According to DFT (PBEsol), Sn$_3$SeTe$_2$ (space group C2/m) has a unit cell volume of 702.6 Å³ and a number of atoms in the cell of 24.
At the DFT (PBEsol) level, GeSiO$_4$ (space group P$\bar{3}$m1) shows a unit cell volume (12 atoms) of 226.8 Å³.
At the r2SCAN meta-GGA level, Mg$_4$Al$_6$O$_{12}$Se (space group I$\bar{4}$3m) shows a unit cell volume (Z = 2) of 635.7 Å³ and a volume per atom of 13.82 Å³.
At the DFT-LDA level, rock-salt ZnO (space group Fm-3m) shows a unit cell volume (Z = 4) of 74.77 Å³ and a volume per atom of 9.347 Å³.
At the r2SCAN+rVV10 level, PrAuBi$_2$ (space group P4/nmm) shows a unit cell volume (8 atoms) of 216.8 Å³.
According to MACE-MPA-0 (machine-learned potential), vacancy-ordered double perovskite cesium hexachloroplumbate(IV) has a unit cell volume of 1311 Å³, a number of atoms in the cell of 36 and a volume per atom of 36.43 Å³.
According to r2SCAN meta-GGA, MoPd$_2$Au$_2$ (space group P$\bar{3}$m1) has a unit cell volume (5 atoms) of 80.52 Å³ and a volume per atom of 16.10 Å³.
According to DFT (PBEsol), In$_5$Ga$_2$As$_7$ (space group R3m) has a unit cell volume (hexagonal axes) of 1118 Å³ and a number of formula units Z of 3.
According to DFT (PBEsol), MgZrPd2 (space group Cmmm) has a unit cell volume of 269.7 Å³, a number of atoms in the cell of 16 and a volume per atom of 16.85 Å³.
According to DFT (PBEsol), Cs2NbF6 (space group P-3m1) has a unit cell volume of 169.7 Å³, a number of atoms in the cell of 9 and a volume per atom of 18.85 Å³.
At the r2SCAN meta-GGA level, Sc2InS4 (space group Fd-3m) shows a unit cell volume of 1266 Å³ and a number of formula units Z of 8.
According to WC, hcp tin (space group P6$_3$/mmc) has a unit cell volume (2 atoms) of 52.55 Å³ and a volume per atom of 26.28 Å³.